Calculated properties

[HSE] CsRb3Ag2PAs in Pm: density ρ = 4.350 g/cm³, nearest-neighbor distance averaged over all atoms = 3.033 Å, lattice constant a = 6.607 Å, b = 6.311 Å, c = 6.764 Å, conventional-cell β = 105.8 degrees
[r²SCAN] ZrTi3As4 in P3m1, #156: interband ε2 at 0.5 eV = 50, interband ε2 at 0.75 eV = 43, interband ε2 at 1 eV = 36, interband ε2 at 1.25 eV = 33, interband ε2 at 1.5 eV = 23, interband ε2 at 2 eV = 16
[r²SCAN] BaMgPtAl in R3m: volume-specific absorption cross-section σ_abs/V of a small sphere in H₂O (400–700 nm) = 32 μm²/μm³, volume-specific absorption cross-section σ_abs/V of a small sphere in H₂O (700–1350 nm) = 5.7 μm²/μm³
[r²SCAN] K2Ga2Sb2O7 in P-3, #147: bulk modulus B = 46 GPa
[r2SCAN+SOC] C17H18OS2 in Iba2, #45: spin-splitting energy ΔE (VB) = 0.00 meV, spin splitting of the conduction band = 0.00 meV
[r²SCAN] Co2Ni3 in Fdd2, #43: EFG Vzz (Co) = 2.46 ×10²¹ V/m², asymmetry parameter η of the Co EFG tensor = 0.84, Co quadrupolar coupling constant CQ (absolute value) = 25.0 MHz, Co NQR frequency ν_NQR (highest line) = 4.94 MHz
[r²SCAN] BaTiNb2O8 in P-3m1, #164, uniaxial strain ∥ [11-20]: -1.5%: calculated E_gap = 3.4 eV
[HSE] HgZn5S3Te3 in P3m1: calculated E_gap = 0.2 eV
[r²SCAN] RbBi(SeO4)2 in P-3, #147: hole effective mass in the ab plane = 9.0 m_e, hole effective mass along c = 6.1 m_e
[HSE] CoCuGa2 in I-4m2, #119: lowest zone-center optical phonon frequency (negative if imaginary) = 108.6 cm⁻¹
[r2SCAN shifted to the HSE06 gap] InNpO4(OH)2 in P-1, #2: n at 589 nm along the indicatrix axis 56° from the crystallographic c axis = 1.84, index of refraction at 21° to the a-axis for a wavelength of 589 nm = 2.17, refractive index at 589 nm in another direction 56° from the c axis = 2.20
[r²SCAN] Ba2Pt4In3Bi in P-4m2, #115: Bi quadrupolar coupling constant CQ (absolute value) = 228 MHz, Bi NQR frequency ν_NQR (highest line) = 38.0 MHz
[r²SCAN] BaIr2In9 in P6/mmm, #191, (0001) facet, terminated by BaIr2In3 over 6 In: work function = 3.7 eV
[GFN1-xTB (tight binding)] TaNb2MoS8 in Pmm2, #25, uniaxial strain ∥ [100]: +1% (remark: doubtful: this method may have relaxed the cell to another structure than the given one): mean atomic volume = 17 A^3/atom
[r2SCAN+D3(BJ)] SbTeBr in C2/m, #12, arsenic substituting for tellurium, 1/12 substitution: lattice constant a = 15.00 Å, b = 4.139 Å, c = 7.179 Å, mean distance between the dopant and its 3 nearest neighbours = 2.701 Å, relative change in volume per atom = -1.489 %
[HSE] CrZrO4 in I41md, #109: calculated direct band gap = 1.44 eV
[r²SCAN] NaZn2Al4 in Cmmm, #65: bulk modulus B = 63 GPa
[GGA-PBEsol] Na2ZnSiS2Se2 in Fmm2, -1.2% biaxial strain in the (010) plane: mean atomic volume = 24 A^3/atom
[r2SCAN+rVV10 with HSE06 band edges] MgHgSn2P4 in I-4, V on Sn's site, site 2d at 0 0.5 0.75, in the growth that favours it most: defect formation energy at the valence band maximum (q = +1) = 1.50 eV, defect formation energy at the valence band maximum (q = 0) = 1.78 eV, defect formation energy at the valence band maximum (q = -1) = 2.54 eV, defect formation energy at the valence band maximum (q = -2) = 4.57 eV
[r2SCAN+rVV10 with HSE06 band edges] Pd(111) in contact with TiO2-terminated SrTiO3(001): n-type barrier height = 0.86 eV
[r2SCAN+U] CuTiF6 in C2/c, #15: calculated E_gap = 2.9 eV
[r²SCAN] RaCN2 in R-3m, #166: hole effective mass in the ab plane = 1.8 m_e, hole effective mass along c = 1.0 m_e
[r²SCAN] LaPd2Al3 in P6/mmm, #191: enthalpy of formation = -0.9 eV/atom
[r2SCAN+U] C-type FeP3O9: second-order elastic constant C11 = 137 GPa, second-order elastic constant C12 = 35.2 GPa, second-order elastic constant C13 = 18.3 GPa, second-order elastic constant C22 = 118 GPa, second-order elastic constant C23 = 31.1 GPa, second-order elastic constant C33 = 98.5 GPa